[r²SCAN+rVV10] RuAl(110) on MgSiN2(100) (β-NaFeO2 structure): interface distance d_int = 1.90 Å
[r²SCAN+U] CuSeO4 [C2221]: atomic volume = 14.0 Å^3/atom